According to r2SCAN, SrPt3Si (P4mm, No. 99) has a unit cell volume (Z = 1) of 93.75 Å³.